DFT results

According to r²SCAN, CCs2F2O3PbSrTe [P-6m2] has a ρ of 5.14 g/cm^3 and a crystal binding energy relative to isolated atoms of 4.59 eV/atom.
At the r2SCAN+rVV10 level, glassy germanium-antimony-selenium (30 at.% Ge, 21 at.% Sb and 49 at.% Se) (remark: a learned potential made the glass) shows a mass density of 5.010 g/cm^3, a modulus of elasticity of 25.681 GPa, a mean coordination of 2.847, an average bond length d_avg of 2.547 Å and a formation energy of -0.114 eV/atom.
At the r²SCAN level, Zr6ZnSn [P-6m2] shows a ρ of 7.05 g/cm^3, a formation energy with respect to competing phases of 43 meV atom⁻¹, a crystal binding energy relative to isolated atoms of 5.11 eV/atom and a DOS(EF) of 0.56 per eV per atom.
At the r²SCAN level, Mo13N20V6 [P-31m] shows a ρ of 8.10 g/cm^3, a formation energy with respect to competing phases of 16 meV atom⁻¹, a crystal binding energy relative to isolated atoms of 5.84 eV/atom and a DOS(EF) of 0.25 per eV per atom.
According to r²SCAN, As3BHf5 [P63/mcm] has a ρ of 12.33 g/cm^3, a formation energy with respect to competing phases of 80 meV atom⁻¹, a crystal binding energy relative to isolated atoms of 6.13 eV/atom and a DOS(EF) of 0.29 per eV per atom.
At the r²SCAN level, Ga2O3Pd [C2/m] shows a ρ of 7.16 g/cm^3, a formation energy with respect to competing phases of 76 meV atom⁻¹, a crystal binding energy relative to isolated atoms of 4.71 eV/atom and a DOS(EF) of 0.17 per eV per atom.
According to r²SCAN, Y2O3 [R-3] has a ρ of 5.00 g/cm^3, a formation energy with respect to competing phases of 29 meV atom⁻¹ and a crystal binding energy relative to isolated atoms of 7.19 eV/atom. When Y2O3 (Ia-3) is measured, the density is 5.01 g/cm³ (theoretical density). When Y2O3 (cubic, Ia-3) is measured, the cohesive energy is 7.2726 eV per atom (0 K).
According to r²SCAN, AsCs2SbSr2 [P4mm] has a ρ of 3.919 g/cm^3, a ⟨dNN⟩ of 3.390 Å, a cell parameter a of 5.594 Å, a unit-cell parameter c of 8.635 Å and an average distance from the Sb site to its 4 nearest neighbors of 3.316 Å.
According to r2SCAN+rVV10, Ag2CuPO4 [P21/c] has a ρ of 6.09 g/cm^3, a formation energy with respect to competing phases of 60 meV atom⁻¹, a crystal binding energy relative to isolated atoms of 4.46 eV/atom and a DOS(EF) of 0.06 per eV per atom.
At the r²SCAN level, C7Sc6Ta2 [C2/m] shows a ρ of 6.08 g/cm^3, a formation energy with respect to competing phases of 79 meV atom⁻¹, a crystal binding energy relative to isolated atoms of 6.89 eV/atom and a DOS(EF) of 0.31 per eV per atom.
According to r2SCAN+rVV10, CO8Se2Zr6 [P-3m1] has a ρ of 6.08 g/cm^3, a formation energy with respect to competing phases of 104 meV atom⁻¹ and a crystal binding energy relative to isolated atoms of 7.21 eV/atom.
At the r²SCAN level, AgC2GeMo4 [P-6m2] shows a ρ of 8.928 g/cm^3, a ⟨dNN⟩ of 2.278 Å, a cell parameter a of 3.110 Å, a unit-cell parameter c of 13.06 Å and an average distance from the Ag site to its 12 nearest neighbors of 3.033 Å.
According to a learned potential, glassy Si25.6Y13.8O38.2N22.4 has a mass density of 3.680 g/cm^3, a number density of 77.249 atoms/nm³ and a mean cation co-ordination number of 4.880.
At the HSE06 level, Ag5ClS2 [C2/m] shows a ρ of 6.167 g/cm^3, a ⟨dNN⟩ of 2.528 Å, a cell parameter a of 6.864 Å, a lattice parameter b of 6.948 Å, a unit-cell parameter c of 7.988 Å and a lattice parameter β (conventional cell) of 115.4 deg.
At the r²SCAN level, Ba2CoN2Na [P42/mnm] shows a ρ of 4.89 g/cm^3, a formation energy with respect to competing phases of 43 meV atom⁻¹ and a crystal binding energy relative to isolated atoms of 3.70 eV/atom.
According to r2SCAN+rVV10, ThNbGe2 [Pnma] has a ρ of 9.29 g/cm^3, a formation energy with respect to competing phases of 104 meV atom⁻¹, a crystal binding energy relative to isolated atoms of 5.93 eV/atom and a DOS(EF) of 0.57 per eV per atom.
According to r2SCAN+rVV10, Rh2ScTe2Tm [P21/m] has a ρ of 9.40 g/cm^3, a formation energy with respect to competing phases of 207 meV atom⁻¹ and a DOS(EF) of 0.15 per eV per atom.
At the r2SCAN+U level, O3Sr2V [P-3m1] shows a ρ of 5.32 g/cm^3 and a formation energy with respect to competing phases of 125 meV atom⁻¹.
At the r²SCAN level, HoInPt [P-62m] shows a ρ of 12.34 g/cm^3, a formation energy with respect to competing phases of -66 meV atom⁻¹ and a DOS(EF) of 0.78 per eV per atom.
At the r²SCAN level, Zr12ZnAl3 [Im-3m] shows a ρ of 6.19 g/cm^3, a formation energy with respect to competing phases of 2 meV atom⁻¹, a crystal binding energy relative to isolated atoms of 5.30 eV/atom and a DOS(EF) of 0.78 per eV per atom.
At the r²SCAN level, PaMn3Ni2 [Amm2] shows a ρ of 9.34 g/cm^3, a formation energy with respect to competing phases of 46 meV atom⁻¹, a crystal binding energy relative to isolated atoms of 4.39 eV/atom and a DOS(EF) of 0.94 per eV per atom.
At the r2SCAN+rVV10 level, ZrSn2O6 [P42/mnm] shows a ρ of 6.37 g/cm^3, a formation energy with respect to competing phases of 51 meV atom⁻¹ and a crystal binding energy relative to isolated atoms of 5.85 eV/atom.
According to r2SCAN+rVV10, F2NNb [Pbca] has a ρ of 5.10 g/cm^3, a formation energy with respect to competing phases of 1 meV atom⁻¹ and a crystal binding energy relative to isolated atoms of 5.81 eV/atom.
At the PBEsol level, LuLa3O [Pm-3m] shows a ρ of 7.749 g/cm^3, a ⟨dNN⟩ of 2.744 Å, a cell parameter a of 5.069 Å and an average distance from the Lu site to its 12 nearest neighbors of 3.584 Å.
According to r2SCAN+U, Mn2HfWO6 [P1] has a ρ of 7.87 g/cm^3 and a formation energy with respect to competing phases of 84 meV atom⁻¹.
According to r²SCAN, ScCo2Ge [Fm-3m] has a ρ of 7.43 g/cm^3, a crystal binding energy relative to isolated atoms of 4.73 eV/atom and a DOS(EF) of 0.23 per eV per atom.
At the r²SCAN level, Mg2Zn3SeS4 [Cm] shows a ρ of 3.50 g/cm^3, a formation energy with respect to competing phases of 22 meV atom⁻¹ and a crystal binding energy relative to isolated atoms of 3.43 eV/atom.
At the r²SCAN level, Ho2C2Te [C2/m] shows a ρ of 8.21 g/cm^3, a formation energy with respect to competing phases of -31 meV atom⁻¹ and a DOS(EF) of 0.33 per eV per atom.
At the r2SCAN+U level, AgF6Ni3O2 [P-3m1] (remark: elastically unstable) shows a ρ of 4.77 g/cm^3.
At the r²SCAN level, Sc2TaC2 [C2/c] shows a ρ of 6.73 g/cm^3, a formation energy with respect to competing phases of -14 meV atom⁻¹, a crystal binding energy relative to isolated atoms of 6.95 eV/atom and a DOS(EF) of 0.32 per eV per atom.
According to r2SCAN+rVV10, Cd8Zn23CoTe32 [P-42m] has a ρ of 5.74 g/cm^3, a formation energy with respect to competing phases of 18 meV atom⁻¹, a crystal binding energy relative to isolated atoms of 2.60 eV/atom and a DOS(EF) of 0.00 per eV per atom.
According to LDA, α-WB [I41/amd] has a ρ of 16.03 g/cm^3, a formation energy with respect to competing phases of -83 meV atom⁻¹ and a DOS(EF) of 0.29 per eV per atom. In experiments on it, the density is 16 g/cm³ (α, tetragonal, theoretical density).